Simulation summary

crystal & symmetry & case & method & remark & result & observed \\
\hline
YTi$_{0.75}$V$_{0.25}$O$_3$ & Pnma, No. 62 & random-alloy phase & r2SCAN+U & - & average nearest-neighbor distance d(Ti–O) 2.03 angstrom; average nearest-neighbor distance d(V–O) 2.10 angstrom & - \\
CsAuCdSe$_2$ & Cmme, No. 67 & +1.5% biaxial strain in the (001) plane & DFT-r2SCAN & - & largest Cd–ligand distance in the first coordination shell 2.711 angstrom; strain component in the direction normal to (001) -1.529 % & - \\
Y$_2$ScMgN & P4/mmm, No. 123 & - & DFT-r2SCAN & - & elastic stiffness constant C$_{11}$ 149 GPa; elastic stiffness constant C$_{12}$ 26.9 GPa; elastic stiffness constant C$_{13}$ 58.4 GPa; elastic stiffness constant C$_{33}$ 150 GPa; elastic stiffness constant C$_{44}$ 71.9 GPa; elastic stiffness constant C$_{66}$ 55.1 GPa & - \\
Cs$_2$NbBrCl$_6$ & P$\bar{1}$, No. 2 & - & r2SCAN+rVV10 shifted to the HSE06 gap & - & refractive index at 49° from [001] at a wavelength of 589 nm 0.95; n (λ = 589 nm, E at 26° to b) 1.43; refractive index at 589 nm in a direction 18° from the a axis 2.02 & - \\
RbO (011) covered by Pt (100) & - & - & r2SCAN+rVV10 with HSE06 band edges & this method failed a lab check: a barrier's change between two metals on one substrate & Schottky barrier height for electrons 2.68 eV; Schottky barrier height for holes 0.817 eV & - \\
LaRu$_2$AlO$_6$ & Pmn2$_1$, No. 31 & Hf dopant on a La site, 1 in 4 & DFT-r2SCAN & - & DOS within ~0.4 eV of E$_F$ 0.563 states/eV per atom & - \\
Y$_2$PTe & P6$_3$/mmc, No. 194 & - & r2SCAN+rVV10 & - & d$_{NN}$(Y–P) 2.80 angstrom; d$_{NN}$(Y–Te) 3.13 angstrom & - \\
CsRbLiSb & P2$_1$/m, No. 11 & - & DFT-PBEsol & - & mean atomic volume 39.7 Å3/atom & - \\
Fe$_2$Pt$_3$Zn & P4/mmm, No. 123 & - & DFT-r2SCAN & metallic, and in good metals electrons carry most of the heat & bulk-to-shear modulus ratio 2.49; longitudinal speed of sound 4.63 km/s; transverse wave speed c$_T$ 2.37 km/s; Debye sound velocity v$_D$ 2.66 km/s; T$_{Debye}$ 328 K; minimum lattice thermal conductivity 0.90 W/m-K & - \\
Ca3V2O3S4 & P63 & - & DFT-r2SCAN & - & shear modulus of elasticity 16.9 GPa; Young modulus 46.4 GPa; Poisson's coefficient ν 0.37; D$_{calc}$ 3.09 g cm⁻³; B 60.4 GPa; universal anisotropy index A^U 0.68 & - \\
ordered Ga$_{0.25}$Al$_{0.75}$Sb & P$\bar{4}$3m, No. 215 & mobile electrons & PBEsol on HSE06 bands+SOC & - & maximum phonon energy 41 meV & - \\
Sc$_3$ZrBi$_2$ & P$\bar{4}$m2, No. 115 & - & DFT-r2SCAN & - & B$_0$ 75 GPa & - \\
LaMn$_2$AlGaC & P4mm, No. 99 & - & PBEsol+SOC & - & DOS within ~0.2 eV of E$_F$ 0.515 states/eV per atom; largest local spin magnetic moment μ$_{spin}$ 0.932 Bohr magnetons; highest atom-resolved orbital moment m$_L$ in absolute value 0.011 Bohr magnetons & - \\
Ba10CuB5N12(100) & P4/mmm & - & DFT-r2SCAN & may be polar & surface energy σ 0.61 J/m² & - \\
WNb$_2$Pt & Amm2, No. 38 & - & PET-MAD-S 1.6 (machine-learned potential) & - & mean atomic volume 16.8 Å3/atom & - \\
YbAg3Al2 & Cmmm & - & DFT-r2SCAN & - & E$_f$ -0.28 eV per atom & - \\
ordered Cd$_{0.25}$Zn$_{0.75}$Te & P$\bar{4}$3m, No. 215 & native Zn interstitial & r2SCAN+rVV10 with HSE06 band edges & - & 0–0 transition energy for hole capture starting from charge state +1 1.15 eV; structural relaxation energy after a defect of charge +1 captures a hole 0.30 eV; emission peak energy for radiative hole capture in charge state +1 0.86 eV; free-to-bound emission linewidth at 300 K (hole capture in charge state +1) 0.30 eV & - \\
RbTl$_2$V$_3$F$_{12}$ & R$\bar{3}$m, No. 166 & - & r2SCAN+U & - & net magnetization 0.24 T & - \\
tetragonal AgGaS$_2$ & - & Sr dopant on an Ag site & r2SCAN with HSE06 band edges & - & (+/0) defect level above the top of the valence band 2.22 eV; donor ionization energy (+/0) 0.03 eV & - \\
dravite (NaMg$_3$Al$_6$Si$_6$O$_{18}$(BO$_3$)$_3$(OH)$_4$) & - & - & DFT-r2SCAN & - & energy above the convex hull 0.0 meV atom⁻¹; cohesive energy 6.04 eV per atom; D$_{calc}$ 3.01 g cm⁻³ & density 3.004 g/cm³ (dravite (tourmaline), 298 K, X-ray diffraction) \\
Li$_3$Ga$_2$ & R$\bar{3}$m, No. 166 & - & DFT-r2SCAN & - & spectral extent of optical hyperbolicity 0.00 eV; absorptive part ε$_2$ of the interband dielectric function averaged from 800 to 2500 nm 3.5 & - \\
Cs3Au3P2 & R-3m & - & DFT-PBEsol & - & lowest Γ-point phonon frequency excluding acoustic modes (imaginary reported as negative) 34.76 cm^-1 & - \\
SrMgPdGa$_2$ & Imm2, No. 44 & - & DFT-r2SCAN & - & N_4d(E$_F$) of Sr in states/(eV·Sr atom) 0.63; N_4d(E$_F$) of Pd in states/(eV·Pd atom) 0.21; N_4s(E$_F$) of Ga in states/(eV·Ga atom) 0.049; N_4p(E$_F$) of Ga in states/(eV·Ga atom) 0.64 & - \\
cubic C (100) grown on ZnSiAs$_2$ (100) & - & - & r2SCAN+rVV10 & - & shortest interatomic distance across the interface 1.95 angstrom & - \\